Calculated properties

Formula & Symmetry & Functional & Result \\
\hline
Pd4K2As2F & R-3m & r²SCAN & unit cell volume (hexagonal axes) 548.6 Å³; number of formula units Z 3 \\
ZnAu2La3 & P4/mmm & r²SCAN & unit cell volume (6 atoms) 159.9 Å³ \\